Calculated properties

r2SCAN+U run on trigonal Ag2FeAlO4 [P-3m1], 600 K finished: lattice thermal conductivity along the a axis = 11 W/(m·K), lattice thermal conductivity κl in the b direction = 11 W/(m·K), κ_lat (c axis) = 11 W/(m·K)
r²SCAN run on monoclinic SnF3 [C2/c] finished: E(VB) − E(VB−1) = 0.00 eV
r2SCAN+rVV10 run on KMgF3(110) [Pm-3m]/SrTiO3(110) [Pm-3m], fit 2 finished: separation work = 2.25 J m⁻², shortest film–substrate distance = 2.01 Å, interface dipole potential step ΔV = 0.0537 eV
r2SCAN+rVV10 run on rhombohedral K8PaO6 [R-3] finished: fraction of daylight transmitted by a 10-nm-thick film = 93 %, hyperbolic bandwidth = 0.70 eV, ⟨ε2^inter⟩ (800–2500 nm) = 0.09
SOGGA11 run on W2CoPt2Si4 [P3m1] finished: E_form = -0.06 eV atom⁻¹
r²SCAN run on Sc3MgRu2 [P4/mmm] finished: relative increase in electrical resistivity with temperature at room temperature = 0.37 % per K, volume resistivity at 77 K = 1.7 uOhm cm, 300 K resistivity of a 8 nm line along the most conductive of the three axes = 18 uOhm cm, current-weighted electron mean free path at room temperature = 11 nm, Drude relaxation time at room temperature = 18 fs, electronic thermal conductivity from the Wiedemann–Franz law at room temperature = 60 W/(m·K)
r²SCAN run on orthorhombic Y3Zn3Ge [Imm2] finished: nearest-neighbour bond length d(Zn–Ge) = 2.45 Å, NN Zn–Zn separation = 2.49 Å, nearest-neighbour bond length d(Y–Zn) = 3.00 Å, nearest-neighbour bond length d(Y–Ge) = 3.04 Å
r2SCAN+rVV10 run on monoclinic PtSn2Bi2Se2 [C2/m] finished: nearest-neighbour bond length d(Pt–Sn) = 2.67 Å, nearest-neighbour bond length d(Sn–Se) = 2.73 Å, nearest-neighbour bond length d(Pt–Bi) = 2.75 Å
r2SCAN shifted to the HSE06 gap run on Rb4YAc3O8 [R-3m] finished: RI (long-wavelength limit) = 1.84, high-frequency dielectric constant ε∞ = 3.39, refractive index at 589 nm = 1.88, zero-frequency electronic birefringence Δn(0) = 0.065, birefringence (λ = 589 nm) = 0.072, Abbe value = 35
r²SCAN run on orthorhombic YPO [Pnma] finished: shear modulus of elasticity = 102 GPa, Young modulus = 243 GPa, Poisson's ratio = 0.20, crystal density = 5.18 g/cm3, bulk modulus = 133 GPa, universal elastic anisotropy (AU) = 0.24
r2SCAN+rVV10 run on orthorhombic ordered SrBr0.5Cl1.5 [Amm2] finished: E_form = -2.73 eV atom⁻¹
r²SCAN run on monoclinic Ag2B2STe2Se [C2] finished: average electron effective mass = 0.25 m_e
r²SCAN run on tetragonal Ta2FePdSn2 [I-42d] finished: mean Bader charge on tantalum atoms = 1.20 e, mean Bader charge on iron atoms = -0.92 e, mean Bader charge on palladium atoms = -1.44 e, mean Bader charge on tin atoms = -0.02 e
Boltzmann equation in PET-MAD, on a structure that the potential relaxed and DFT didn't run on CaZnGaAs2 [R-3m], temperature: 300 finished: average κL at room temperature (MLIP, BTE) = 4.24 W/(m·K), largest principal value of the lattice thermal conductivity tensor at room temperature (machine learning interatomic potential, phonon BTE) = 4.62 W/(m·K), lattice thermal conductivity along the least conductive direction at room temperature (BTE, machine-learned potential) = 3.48 W/(m·K), max/min LTC anisotropy at room temperature (MLIP-BTE) = 1.33, average isotopically pure lattice thermal conductivity at room temperature (BTE, machine-learning potential) = 4.28 W/(m·K), mean ratio of phonon linewidth to phonon frequency at room temperature from the Boltzmann equation with MLIP force constants = 1.92 %
r2SCAN+rVV10 run on rhombohedral Ta2Co3Cu [R-3m], shear strain of +6.75% between the [0001] and [1-100] directions finished: electronic density of states near the Fermi level (within about 0.2 eV) = 0.912 states/eV per atom, strain energy = 20.25 meV per atom, shear stress τ = 7.824 GPa
r²SCAN run on Ta6NbW [Cmmm] finished: B0 = 210 GPa
r²SCAN run on HfTi2Zn9 [R-3m] finished: NN Zn–Zn separation = 2.47 Å, nearest-neighbour bond length d(Ti–Zn) = 2.89 Å, nearest-neighbour bond length d(Hf–Zn) = 2.91 Å
r²SCAN run on tetragonal ScMgTl2 [P4/mmm] finished: hyperbolic bandwidth = 0.00 eV, ⟨ε2^inter⟩ (800–2500 nm) = 46
r²SCAN run on orthorhombic LiBa2AlGe2 [Ibam] finished: nearest-neighbour bond length d(Al–Ge) = 2.66 Å, nearest-neighbour bond length d(Li–Ge) = 2.80 Å, nearest-neighbour bond length d(Li–Ba) = 3.34 Å
r²SCAN run on La2Y3Pd2 [C2/m] finished: nearest-neighbour bond length d(Y–Pd) = 2.90 Å, nearest-neighbour bond length d(La–Pd) = 3.13 Å
DSH run on tetragonal AgAlSiS4 [I-4] finished: theoretical E_gap = 4.25 eV
PBEsol+DMFT at 600 K with a fixed double counting run on monoclinic Th4ScCoPd14 [C2/m], double counting: fixed, bands: pbesol, kelvin: 600 finished: share of the density of states projected onto magnetic ions at the poorer gap edge in dynamical mean-field theory (0 if there is no gap or a wide band sets it) = 0.00 %
PBEsol run on trigonal Ni3CuAl2 [P3m1] finished: E_form = -0.19 eV atom⁻¹
r²SCAN run on tetragonal Ti2NiRuSb2 [I-42d] finished: frequency of the strongest Raman-active phonon = 244 cm⁻¹, area percentage of the strongest Raman peak = 36, absolute Raman scattering efficiency of the strongest line = 6100 ×10⁻⁹ per cm per sr, differential Raman cross section per unit volume summed over all lines = 17000 ×10⁻⁹ per cm per sr, average electronic dielectric constant = 19.72
r²SCAN run on rhombohedral Zn2In2Ga15 [R-3m] finished: density of states at the Fermi level = 0.40 per eV per atom
r²SCAN run on Zn(BH4)2 [I4122] finished: electron occupation of the 3d subshell per zinc atom = 10, band center ε_3d − E_VBM of occupied Zn states = -5.02 eV, electron occupation of the 2p subshell per boron atom = 2.9, band center ε_2p − E_VBM of occupied B states = -1.84 eV, electron occupation of the 1s subshell per hydrogen atom = 1.0, band center ε_1s − E_VBM of occupied H states = -3.19 eV
r²SCAN run on monoclinic La8Ag2In [C2/m] finished: nearest-neighbour bond length d(La–Ag) = 3.16 Å, nearest-neighbour bond length d(La–In) = 3.32 Å
r²SCAN run on Na2FeGeS4 [I-4] finished: effective mass of holes in the a–b plane = 2.6 m_e, m*h,∥c = 1.9 m_e
r²SCAN run on SrCu2Zn5 [Immm] finished: elastic constant C11 = 86.4 GPa, elastic constant C12 = 51.7 GPa, elastic constant C13 = 49.4 GPa, elastic constant C22 = 120 GPa, elastic constant C23 = 45.6 GPa, elastic constant C33 = 87.8 GPa
r2SCAN with HSE06 band edges run on Mg2InPN4 [Pmn21], N vacancy, site 4b at 0.21 0.82 0.1 finished: acceptor ionization energy (0/-) = 3.01 eV, acceptor level (0/-) below Ec = 0.21 eV
r2SCAN with HSE06 band edges run on wurtzite BN, N(i) center, optimal growth conditions for forming the defect finished: defect formation energy of the +1 charge state for EF at the valence band edge = 8.42 eV, defect formation energy of the 0 charge state for EF at the valence band edge = 9.89 eV, defect formation energy of the -1 charge state for EF at the valence band edge = 12.89 eV
r²SCAN run on alpha-VIr finished: density of states at the Fermi level = 0.40 per eV per atom